First-principles data

Within r²SCAN, ScZrGa6 in P4/mmm, No. 123 is found to have an electrons per atom (filled shells, Sc 3d) of 2.1, a band centre from the Fermi level (filled shells, Sc 3d) of -2.53 eV, an electrons per atom (filled shells, Zr 4d) of 3.3, a band centre from the Fermi level (filled shells, Zr 4d) of -2.80 eV, an electrons per atom (filled shells, Ga 4s) of 1.1 and a band centre from the Fermi level (filled shells, Ga 4s) of -6.66 eV. CuPdO2 in Pmmm, No. 47 was studied in r²SCAN, where its volume equals 12 Å³ per atom. Within r²SCAN, LaCo2GeP in I4mm, No. 107 is found to have a plasma frequency of 4.03 eV, a rms Fermi velocity of 4.42 ×10⁵ m/s, a resistivity times mean free path of 14.8 ×10⁻¹⁶ Ω m², a lowest plasma frequency of 3.56 eV, a highest plasma frequency of 4.83 eV and a resistivity times mean free path along best axis of 11.0 ×10⁻¹⁶ Ω m². Within r2SCAN+rVV10, LaAs2 in P2_1/c, No. 14 (at T = 600 K) is found to have a frequency below which heat is carried in 100 nm grains (50%) of 58 cm-1 and a frequency below which heat is carried in 100 nm grains (90%) of 114 cm-1. Within r2SCAN+rVV10, Cs2TlSbCl6 in Fm-3m, No. 225 is found to have an electron density of states mass of 1.1 m_e, an effective density of conduction states at 300 K of 2.8e+19 per cm³, a distance to the next conduction band of 0.00 eV, a hole mass of 0.16 m_e, a hole density of states mass of 0.16 m_e and an effective density of valence states at 300 K of 1.6e+18 per cm³. Within r²SCAN, a self-localized hole in Zn2TaN3 in Cmc2_1, No. 36 (remark: no self-trapped carrier was found) is found to have a trapping energy of 0.00 eV. Within PET-OMat-S (machine-learned potential), InAgS in R-3m is found to have an energy of formation of 0.0 eV per atom. Within r²SCAN, LaFeGeN in P4/nmm, No. 129 is found to have a unscreened plasma energy of free electrons of 3.31 eV, a least unscreened plasma energy over polarisations of 2.08 eV, a lowest plasmon of 14.08 eV, a sunlight absorbed by an opaque piece of 61 %, a daylight through a 10 nm film of 41 % and a width of hyperbolic range of 0.00 eV. La6SbAs2Te3 in C2/m, No. 12 was studied in r2SCAN+rVV10, where its volume equals 32 Å³ per atom. Hf2Zr2TiCrN6 in C2, No. 5 was studied in PET-OMat-S (machine-learned potential) (remark: not the ground state), where its bulk modulus equals 232 GPa. Within r²SCAN, Mg2MoO4(SeO3) in P2_1, No. 4 is found to have a largest Pockels coefficient of 1.87 pm/V, a largest n3r of 10.2 pm/V and a largest n3r over the permittivity along the field of 1.50 pm/V. Within r2SCAN+rVV10, KC6HO4Cl2·2H2O in P2_1/c, No. 14 is found to have a hole density of states mass of 8.2 m_e, an effective density of valence states at 300 K of 5.9e+20 per cm³ and a distance to the next valence band of 0.00 eV.